Simulation summary

Formula; Symmetry; Case; Method; Remark; Result; measured
Mg6Ni2Ag; #71; -; r2SCAN; -; "average Mg Bader charge 1.40 e; average Ni Bader charge -2.82 e; average Ag Bader charge -2.76 e"; -
Ca2V(HPO4)2(PO4)·H2O; C2/c; -; r2SCAN+U; -; enthalpy of formation -2.45 eV atom⁻¹; -
C4H8Cl2GeO2; C2/c; electrons; r2SCAN+SOC; -; "Seebeck coefficient (1e+18 cm⁻³ doping, 900 K) -750 μV/K; Seebeck coefficient (1e+19 cm⁻³ doping, 900 K) -551 μV/K; Seebeck coefficient (1e+20 cm⁻³ doping, 900 K) -354 μV/K; Seebeck coefficient (1e+21 cm⁻³ doping, 900 K) -162 μV/K"; -
Fm-3m NiSi2(111) on P21/c LaVO4(001); -; -; r2SCAN+rVV10; this method failed a lab check: work of separation; interfacial work of separation 1.09 J/m2; -
Pt5Pd2Zn; Pbam; Ag substituting for Pd, 1 in 8; r2SCAN; -; ΔE_sub 0.34 eV; -
Y2Fe2In; #65; -; r2SCAN; metallic, and in good metals electrons carry most of the heat; "K/G 1.84; speed of longitudinal sound waves 4.38 km s⁻¹; shear sound velocity 2.46 km s⁻¹; vm 2.73 km s⁻¹; Debye temperature (ΘD) 292 K; minimum lattice thermal conductivity 0.67 W m⁻¹ K⁻¹"; -
Pd6Pt2Bi; C2/m; -; r2SCAN; -; "n(Pd 4d) per atom summed over filled states 9.3; occupied Pd 4d band center relative to the Fermi level -2.52 eV; n(Pt 5d) per atom summed over filled states 9.0; occupied Pt 5d band center relative to the Fermi level -2.87 eV; n(Bi 6s) per atom summed over filled states 1.7; occupied Bi 6s band center relative to the Fermi level -11.54 eV"; -
2H-zinc selenide; -; [11-20] axis strained uniaxially by +0.5%; r2SCAN; -; "lowest Γ-point phonon frequency excluding acoustic modes (imaginary reported as negative) 54.57 cm^-1; average electronic part of the relative permittivity 6.300; orientationally averaged refractive index in the long-wavelength limit 2.510"; "unstrained ZnSe (F-43m): refractive index 2.4 (mean value); unstrained ZnSe (cubic, F-43m): electronic permittivity 5.9"